DFT results

| formula | space group | theory | result |
|---|---|---|---|
| Y2ScRh5Si2 | P4/mbm | r2SCAN | Fermi-level DOS projected onto Y 4d orbitals (per eV per Y atom) 0.20; Fermi-level DOS projected onto Sc 3d orbitals (per eV per Sc atom) 0.32; Fermi-level DOS projected onto Rh 4d orbitals (per eV per Rh atom) 0.23; Fermi-level DOS projected onto Si 3p orbitals (per eV per Si atom) 0.14 |
| Dy2Pt9Ge3 | C2/c | r2SCAN | Fermi-level DOS projected onto Dy 5d orbitals (per eV per Dy atom) 0.26; Fermi-level DOS projected onto Pt 5d orbitals (per eV per Pt atom) 0.27; Fermi-level DOS projected onto Ge 4s orbitals (per eV per Ge atom) 0.063; Fermi-level DOS projected onto Ge 4p orbitals (per eV per Ge atom) 0.27 |
| Ta3W2Ru | P4/mmm | r2SCAN | Fermi-level DOS projected onto Ta 5d orbitals (per eV per Ta atom) 0.27; Fermi-level DOS projected onto W 5d orbitals (per eV per W atom) 0.56; Fermi-level DOS projected onto Ru 4d orbitals (per eV per Ru atom) 0.41 |
| Fe5Ga2B2 | Cmce | r2SCAN | Fermi-level DOS projected onto Fe 3d orbitals (per eV per Fe atom) 0.55; Fermi-level DOS projected onto Ga 4s orbitals (per eV per Ga atom) 0.032; Fermi-level DOS projected onto Ga 4p orbitals (per eV per Ga atom) 0.18; Fermi-level DOS projected onto B 2p orbitals (per eV per B atom) 0.17 |